First-principles data

Compound & Space group & Method & Valence split off energy [eV] & Valence spin splitting [meV] & Conduction spin splitting [meV] \\
\hline
Be₅Se₂Te₃ & I4̄m2 & r²SCAN + spin-orbit coupling & 0.79 & 0.00 & 0.00 \\